r²SCAN run on Ge1 La1 Pd2 Si1 (I4mm) finished: reflectivity for light of wavelength 450 nm = 37 %, reflectivity for light of wavelength 550 nm = 42 %, reflectivity for light of wavelength 633 nm = 48 %, reflectivity for light of wavelength 650 nm = 51 %
r²SCAN run on Al2 Pd1 Pt1 (P21) finished: reflectivity for light of wavelength 450 nm = 47 %, reflectivity for light of wavelength 550 nm = 45 %, reflectivity for light of wavelength 633 nm = 54 %, reflectivity for light of wavelength 650 nm = 56 %
r²SCAN run on Co4 In1 Ti1 (F-43m) finished: reflectivity for light of wavelength 450 nm = 56 %, reflectivity for light of wavelength 550 nm = 58 %, reflectivity for light of wavelength 633 nm = 62 %, reflectivity for light of wavelength 650 nm = 62 %
r²SCAN run on Ni3Ir (Imm2) finished: reflectivity for light of wavelength 450 nm = 68 %, reflectivity for light of wavelength 550 nm = 69 %, reflectivity for light of wavelength 633 nm = 71 %, reflectivity for light of wavelength 650 nm = 72 %
r²SCAN run on Ge1 N2 S1 Ti4 (P-6m2) finished: reflectivity for light of wavelength 450 nm = 47 %, reflectivity for light of wavelength 550 nm = 58 %, reflectivity for light of wavelength 633 nm = 59 %, reflectivity for light of wavelength 650 nm = 59 %
r²SCAN run on Al2 Bi1 Sc5 (I4/mcm) finished: reflectivity for light of wavelength 450 nm = 42 %, reflectivity for light of wavelength 550 nm = 45 %, reflectivity for light of wavelength 633 nm = 52 %, reflectivity for light of wavelength 650 nm = 52 %
r²SCAN run on B2 Ca3 Ni6 Pd1 (R-3m) finished: reflectivity for light of wavelength 450 nm = 51 %, reflectivity for light of wavelength 550 nm = 52 %, reflectivity for light of wavelength 633 nm = 55 %, reflectivity for light of wavelength 650 nm = 57 %
r²SCAN run on Cu4 Na1 Sb2 (R-3m) finished: reflectivity for light of wavelength 450 nm = 45 %, reflectivity for light of wavelength 550 nm = 45 %, reflectivity for light of wavelength 633 nm = 40 %, reflectivity for light of wavelength 650 nm = 39 %
r²SCAN run on Cu1 Ni4 Y1 (P-6m2) finished: reflectivity for light of wavelength 450 nm = 57 %, reflectivity for light of wavelength 550 nm = 63 %, reflectivity for light of wavelength 633 nm = 64 %, reflectivity for light of wavelength 650 nm = 64 %
r²SCAN run on B10 Ru1 Y2 (Pbam) finished: reflectivity for light of wavelength 450 nm = 38 %, reflectivity for light of wavelength 550 nm = 37 %, reflectivity for light of wavelength 633 nm = 37 %, reflectivity for light of wavelength 650 nm = 37 %
r²SCAN run on Zr4CoAu (P4/mcc) finished: reflectivity for light of wavelength 450 nm = 53 %, reflectivity for light of wavelength 550 nm = 57 %, reflectivity for light of wavelength 633 nm = 59 %, reflectivity for light of wavelength 650 nm = 61 %
r²SCAN run on Al3 Au1 Y1 (Pnma) finished: reflectivity for light of wavelength 450 nm = 57 %, reflectivity for light of wavelength 550 nm = 58 %, reflectivity for light of wavelength 633 nm = 57 %, reflectivity for light of wavelength 650 nm = 57 %
r²SCAN run on Co1 Ge1 Ta1 (Pnma) finished: reflectivity for light of wavelength 450 nm = 51 %, reflectivity for light of wavelength 550 nm = 51 %, reflectivity for light of wavelength 633 nm = 53 %, reflectivity for light of wavelength 650 nm = 53 %
r²SCAN run on Pd1 Rh1 Sr2 Zn1 (Imm2) finished: reflectivity for light of wavelength 450 nm = 45 %, reflectivity for light of wavelength 550 nm = 45 %, reflectivity for light of wavelength 633 nm = 50 %, reflectivity for light of wavelength 650 nm = 50 %
r²SCAN run on Ir1 Rh2 Y1 (R-3m) finished: reflectivity for light of wavelength 450 nm = 60 %, reflectivity for light of wavelength 550 nm = 60 %, reflectivity for light of wavelength 633 nm = 66 %, reflectivity for light of wavelength 650 nm = 68 %
r²SCAN run on Cd4 Cs3 F12 (Im-3m) finished: reflectivity for light of wavelength 450 nm = 3 %, reflectivity for light of wavelength 550 nm = 2 %, reflectivity for light of wavelength 633 nm = 1 %, reflectivity for light of wavelength 650 nm = 1 %
r²SCAN run on As1 Rh2 Sb1 (P21/m) finished: reflectivity for light of wavelength 450 nm = 46 %, reflectivity for light of wavelength 550 nm = 50 %, reflectivity for light of wavelength 633 nm = 51 %, reflectivity for light of wavelength 650 nm = 51 %
r²SCAN run on Ta1 V2 W3 (P4/mmm) finished: reflectivity for light of wavelength 450 nm = 54 %, reflectivity for light of wavelength 550 nm = 54 %, reflectivity for light of wavelength 633 nm = 57 %, reflectivity for light of wavelength 650 nm = 58 %
r²SCAN run on B4 In1 Sc3 (Pmmm) finished: reflectivity for light of wavelength 450 nm = 42 %, reflectivity for light of wavelength 550 nm = 42 %, reflectivity for light of wavelength 633 nm = 44 %, reflectivity for light of wavelength 650 nm = 45 %
r²SCAN run on Al5 Pt3 Si1 (C2/c) finished: reflectivity for light of wavelength 450 nm = 34 %, reflectivity for light of wavelength 550 nm = 80 %, reflectivity for light of wavelength 633 nm = 86 %, reflectivity for light of wavelength 650 nm = 86 %
r²SCAN run on In1 Nb1 Rh2 (I4/mmm) finished: reflectivity for light of wavelength 450 nm = 56 %, reflectivity for light of wavelength 550 nm = 53 %, reflectivity for light of wavelength 633 nm = 53 %, reflectivity for light of wavelength 650 nm = 53 %
r²SCAN run on S4 Ti3 (P63/m) finished: reflectivity for light of wavelength 450 nm = 31 %, reflectivity for light of wavelength 550 nm = 34 %, reflectivity for light of wavelength 633 nm = 39 %, reflectivity for light of wavelength 650 nm = 39 %
r²SCAN run on Ca2 In2 N1 Sr2 (I41/amd) finished: reflectivity for light of wavelength 450 nm = 47 %, reflectivity for light of wavelength 550 nm = 43 %, reflectivity for light of wavelength 633 nm = 47 %, reflectivity for light of wavelength 650 nm = 47 %
r²SCAN run on Ir1 La1 N1 P1 (P4/nmm) finished: reflectivity for light of wavelength 450 nm = 29 %, reflectivity for light of wavelength 550 nm = 36 %, reflectivity for light of wavelength 633 nm = 40 %, reflectivity for light of wavelength 650 nm = 41 %